Computed values

With r2SCAN+U, we obtain for MnLaO4 in No. 141 a hole mass (in the ab plane) of 9.4 m_e and a hole mass (along c) of 0.94 m_e. With r²SCAN, we obtain for La2H4Se in No. 166 a hole mass (in the ab plane) of 0.38 m_e and a hole mass (along c) of 10 m_e. With r²SCAN, we obtain for Al2AuCuO4 in No. 187 a hole mass (in the ab plane) of 0.58 m_e and a hole mass (along c) of 7.4 m_e. Calculations on MgYCsCl6 in No. 149 with r2SCAN+rVV10 yield a hole mass (in the ab plane) of 4.1 m_e. Calculations on Mn5CdBr12 in No. 12 with r2SCAN+U+rVV10 yield a hole mass (along b) of 1.7 m_e and a hole mass (along a) of 1.7 m_e. Calculations on Be2RbCsBr6 in No. 15 with r2SCAN+rVV10 yield a hole mass (along [101]) of 2.6 m_e, a hole mass (along b) of 3.2 m_e and a hole mass (at 15° from [10−1]) of 36 m_e. With r2SCAN+rVV10, we obtain for CeK2Cl6 in No. 12 a hole mass (along b) of 1.8 m_e, a hole mass (at 3° from c) of 3.7 m_e and a hole mass (at 3° from the normal to the bc plane) of 25 m_e. Calculations on NiPaIrO6 in P42nm with r2SCAN+U yield a hole mass (in the ab plane) of 4.1 m_e and a hole mass (along c) of 3.5 m_e.